Simulation summary

At the DFT-r2SCAN level, Al3MoSi2O10 [Pm] shows a bulk modulus B of 163 GPa.

According to DFT-r2SCAN, intermetallic Ti4CuAu [P4/mmm] has a bulk modulus B of 141 GPa.

According to DFT-r2SCAN, Sr2TiGeO6 [Fm-3m] has a bulk modulus B of 194 GPa.

At the PET-OMat-S (machine-learned potential) level, MgSbSe2Br [C2/m] shows a bulk modulus B of 21 GPa.

According to r2SCAN+U, silver metatitanate [P63/mcm] has a bulk modulus B of 115 GPa.

According to DFT-r2SCAN, Rh6Ga2B (rhodium gallium boride) [Fm-3m] has a bulk modulus B of 231 GPa.

At the DFT-r2SCAN level, intermetallic TiVMoPt [F-43m] shows a bulk modulus B of 206 GPa.

At the DFT-r2SCAN level, Pa2Ni9P (protactinium nickel phosphide) [P-6m2] shows a bulk modulus B of 197 GPa.